Q: What does r²SCAN+rVV10 give for SrZrBi in P4/nmm?
A: The energy above the convex hull is 86 meV/atom, the cohesion energy is 4.18 eV atom⁻¹, the density of states at the Fermi level is 0.33 per eV per atom, the band-structure Sommerfeld coefficient γ_band is 2.34 mJ/(mol K²), the density is 7.09 g/cm^3 and the formation energy E_f calculated with spin–orbit coupling (SOC) is -0.662 eV atom⁻¹.

Task: estimate the r2SCAN result for the Ni-In-Sn compound Ni3InSn2 in No. 191.
Answer: energy above the convex hull 0.0 meV/atom, cohesion energy 4.05 eV atom⁻¹, density of states at the Fermi level 0.33 per eV per atom, band-structure Sommerfeld coefficient γ_band 4.68 mJ/(mol K²), density 8.60 g/cm^3 and formation energy E_f calculated with spin–orbit coupling (SOC) -0.240 eV atom⁻¹

Q: What does r2SCAN give for γ-Ca2GeO4?
A: The phonon contribution to the entropy (T = 50 K) is 6.3 J/(mol K), the phonon contribution to the entropy (T = 100 K) is 30.1 J/(mol K), the phonon contribution to the entropy (T = 200 K) is 86.1 J/(mol K), the phonon contribution to the entropy (T = 298 K) is 134.4 J/(mol K), the phonon contribution to the entropy (T = 600 K) is 239.4 J/(mol K) and the phonon contribution to the entropy (T = 1000 K) is 324.8 J/(mol K).

Task: estimate the r²SCAN+rVV10 result for TaPd2Se3 in P21/m.
Answer: energy above the convex hull 101 meV/atom, cohesion energy 4.78 eV atom⁻¹, density of states at the Fermi level 0.42 per eV per atom, band-structure Sommerfeld coefficient γ_band 5.88 mJ/(mol K²), density 8.32 g/cm^3 and formation energy E_f calculated with spin–orbit coupling (SOC) -0.552 eV atom⁻¹